1. amorphous Ta68Al25Zr7 oxide: r²SCAN+rVV10 (remark: a learned potential made the glass) ρ 6.612 g/cm3, Young's modulus (Y) 100.049 GPa, average number of nearest neighbors per cation 5.440, average nearest-neighbor bond length 1.944 Å, E_form -3.097 eV/atom
2. BiSbNb2O8 (space group I-4): r²SCAN electron effective mass 0.95 m_e
3. Cd4 S1 Te5 Zn2 (space group P3m1, No. 156): AM05 calculated lowest direct bandgap 0.247 eV
4. ordered InGa2As0.5P1.5Bi (space group C2, No. 5): PET-OMAD-S (machine-learned potential) θD from the mean sound velocity 221.4 K
5. La(001) on Hf-ended SrHfO3(010) (orthorhombic perovskite structure): r²SCAN+rVV10 (remark: this method failed a lab check: a work of adhesion's change between two substrates) ideal work of separation (W_sep) 1.84 J m⁻², interfacial work of adhesion (bounded above by 2γ of the metal) 1.68 J m⁻², contact angle 0 deg
6. O7 Ta2 U1 (space group Imma, No. 74): r²SCAN+U modulus of rigidity 102 GPa, Young's modulus (Y) 250 GPa
7. Bi1 Te1 Y1 (space group P4/nmm, No. 129): r²SCAN+rVV10 modulus of rigidity 35 GPa, Young's modulus (Y) 88 GPa
8. Ir1 P1 Se1 (space group Pca21, No. 29): r²SCAN Fröhlich polaron constant α of conduction electrons 0.177, electron polaron stabilization energy 7.9 meV, polaron-renormalized electron effective mass 0.63 m_e, Fröhlich α (holes) 0.211, polaron binding energy for holes 9.4 meV, polaron mass for holes 0.84 m_e
9. S5 Sn1 Y5 (space group C2/m, No. 12): r²SCAN+rVV10 reflectance (λ = 450 nm) 22 %, reflectance (λ = 550 nm) 24 %, reflectance (λ = 633 nm) 28 %, reflectance (λ = 650 nm) 28 %
10. Ba3 Bi2 O9 Pu1 (space group P-3m1, No. 164): r²SCAN magnetic moment per atom 0.00 μ_B/atom
11. ReO3-type uranium trioxide, native oxygen interstitial (O_i): r²SCAN with HSE06 band edges (remark: The perfect crystal gains by a distortion that a defect or a carrier set off in another calculation, so it is probably unstable at 0 K, and these numbers are for the undistorted form) double donor level (+1/+2) above Ev 0.29 eV, double donor level (+1/+2) below Ec 2.95 eV, donor level (0/+1) above Ev 1.09 eV, donor level (0/+1) below Ec 2.15 eV, transition level (−2/0) above Ev 2.35 eV, transition level (−2/0) below Ec 0.89 eV
12. Co2CuSn (space group Fm-3m): LDA (remark: without LO-TO splitting) highest optical phonon frequency at Γ 256 cm^-1
13. Ge1 Mg3 N4 Sr1 (space group I41/a, No. 88): r²SCAN electron effective mass 0.27 m_e
14. Ag1 Au3 In3 Sb2 (space group C222, No. 21): GGA-PBEsol enthalpy of formation -0.10 eV/atom
15. strontium metaborate (space group Pbcn, No. 60): r²SCAN frequency of the strongest Raman-active phonon 1484 cm^-1, integrated intensity of the strongest Raman line as a percentage of the total 20, absolute Raman scattering efficiency of the strongest line 16 ×10⁻⁹ per cm per sr, total Raman scattering efficiency 78 ×10⁻⁹ per cm per sr, average high-frequency dielectric constant ε∞ 2.64
16. Al3 Ca1 Ni1 (space group I4mm, No. 107): r²SCAN average interband ε₂ between 800 and 2500 nm 33